Computed values

PET-OMAD-S (machine-learned potential) run on rhombohedral Lu2ZrB6 (R-3m) finished: shear sound speed (polycrystalline) = 4.292 km/s, θD from elastic constants = 641.5 K
PET-MAD-S 1.6 (machine-learned potential) run on tetragonal SiGe2C (P-4m2), In substituting for Si, on 1 of 8 sublattice sites finished: substitution energy E_sub = 1.2 eV
r2SCAN+U+rVV10 run on tetragonal Na2MoCl4 (P4/mmm) finished: highest magnetic moment on any atom = 2.57 μB, magnetisation μ0M = 0.00 T
r2SCAN run on orthorhombic Al2SiO5 (Pnnm) finished: separation between the STH level and the top of the valence band = 2.71 eV, self-trapping energy of the hole polaron = 1.17 eV